crystal & space group & system & method & remark & result \\
\hline
In₁₁Sb₃O₂₄ & P1 & - & DFT-r2SCAN & - & bulk modulus divided by modulus of rigidity 2.55; longitudinal speed of sound 6.08 km s⁻¹; sound velocity vT (shear mode) 3.09 km s⁻¹; vm 3.46 km s⁻¹; Debye temperature (ΘD) 447 K; glass limit of κ_lat 1.3 W/mK \\
Sr₂CoPtO₆ & P2₁/c & - & DFT-HSE06 & - & calculated Eg 0.4 eV \\
K3La2AsS2 & R-3m & spin-orbit: if heavy & isotropic Eliashberg theory in r²SCAN & - & superconducting critical temperature Tc (isotropic Migdal–Eliashberg, r2SCAN, with any spin–orbit coupling correction) 0.0 K \\
Co₃Pa(BO₃)₄ & C2 & - & r²SCAN+U & - & E_hull 117 meV per atom; ρ_calc 5.30 g/cc; heat of formation with spin-orbit effects included -2.355 eV per atom \\
kesterite Ag₂ZnSnTe₄ & - & point defect Al_{Zn}, at the chemical potential limit most favorable to the defect & r²SCAN+rVV10 with HSE06 band edges & - & formation energy (charge +1, Fermi level at VBM) -0.06 eV; formation energy (charge 0, Fermi level at VBM) 0.81 eV \\
SrCaO₂ & R-3m & neutral point defect v_{Sr}, Sr-rich conditions & DFT-r2SCAN & - & formation energy before relaxation 8.98 eV; change in net magnetic moment 1.8 μ_B \\
C₁₆H₈N₆ & P2₁/c & - & r²SCAN+rVV10 shifted to the HSE06 gap & - & direct absorption edge (α = 1 μm⁻¹) 3.04 eV; calculated absorption edge offset above Eg 0.02 eV; direct absorption edge (α = 10 μm⁻¹) 4.21 eV; α_direct at λ = 589 nm 0.00 per μm; η_max of an ideal 0.5 μm thick solar cell (direct transitions only) 2.8 % \\
CaVF6 & C2/m & - & r²SCAN+U & - & V atomic magnetic moment μ(V) 0.79 μ_B \\
CsHg₂InBr₄ & P1 & - & r²SCAN+rVV10 & - & E_hull 109 meV per atom; cohesive energy 2.31 eV per atom; ρ_calc 5.62 g/cc; heat of formation with spin-orbit effects included -0.933 eV per atom \\
1L-PtSe₂/1L-PtSeS & - & - & r²SCAN+rVV10 & - & interfacial binding energy (Eb) 15.2 meV Å⁻²; interlayer distance 3.33 angstrom; interfacial dipole -0.156 eV \\
Cu₂MgSnS₄ (copper magnesium tin sulfide) & I-42m & - & r²SCAN+rVV10 & - & net magnetization 0.0 μB/atom \\
RbGaH₃ & Imm2 & - & r²SCAN + SOC & - & valence-band spin-splitting energy 0.00 meV; CB spin splitting 0.00 meV \\
TiN(001) bonded to WSi-terminated W₅Si₃(110) (W5Si3 structure) & - & - & r²SCAN+rVV10 & - & ideal work of separation 2.60 J/m²; interfacial work of adhesion (bounded above by 2γ of the metal) 2.60 J/m²; equilibrium contact angle 63 °; interfacial distance 2.09 angstrom \\
KTaSiS₅ & P-1 & - & DFT-r2SCAN & - & mean Bader atomic volume of potassium 23.1 Å³; mean Bader atomic volume of tantalum 12.1 Å³; mean Bader atomic volume of silicon 5.6 Å³; mean Bader atomic volume of sulfur 31.0 Å³ \\
Ga₃Al₂As₃P₂ & Cm & +1.5% [001]/[010] shear strain & evGW0@r²SCAN & - & calculated min. direct gap 2.088 eV \\
GaSb4As5 & Cm & - & DFT-r2SCAN & - & frequency of the lowest Γ-point optical mode (negative values denote imaginary frequencies) 16.86 cm^-1 \\
Y₂Co₃ZnGe₄ & P-4m2 & - & DFT-r2SCAN & - & mean atomic volume 16 A^3/atom \\
AuSn & Pm-3m & - & DFT-r2SCAN & doubtful & mean magnitude of the group velocity on the Fermi surface 13.20 10⁵ m/s \\
La₂ZnPdO₆ & R-3 & - & DFT-r2SCAN & - & ab-plane hole mass 3.1 m0; effective hole mass along the crystallographic c axis 2.6 m0 \\
Rh3Pt4As8P6 & P21/c & (100) surface, slab: large & DFT-r2SCAN & - & energy of adsorption of NH₃ (r²SCAN meta-GGA) -1.01 eV \\
Ba₇Ti₂Ta₄O₂₁ & R-3m & - & DFT-r2SCAN & - & frequency of the highest phonon mode 867 cm^-1; ωLO,max at Γ 867 cm^-1; ⟨ωph⟩ 314 cm^-1; Debye temperature from the first moment of the phonon density of states 603 K; largest frequency gap in the phonon band structure 35 cm^-1; zero-point vibrational energy (ZPVE) 58.5 meV per atom \\
Ca₃MgTe₄ & P4/mmm & (111) face, CaTe-terminated, with MgTe beneath, from the bulk band edges & r²SCAN+rVV10 & - & valence band maximum below the vacuum level 4.7 eV \\
MgNiGeO₄ & Imma & - & r²SCAN+U & - & mean atomic volume 10 A^3/atom \\
BiCu₇O₁₂ & Im-3 & - & DFT-r2SCAN & - & electron band mass 1.70 m0 \\